formula & symmetry & method & result \\
\hline
CaSi$_{2}$B$_{2}$O$_{8}$ & P$\bar{1}$, triclinic & DFT (r2SCAN) & nearest neighbours (B–O) 1.41 Å; nearest neighbours (Si–O) 1.66 Å; nearest neighbours (Ca–O) 2.39 Å \\
BaPtTe & P$\bar{6}$m2, hexagonal & r²SCAN+rVV10 & interband ε2 (3 eV) 11; interband ε2 (5 eV) 5.1 \\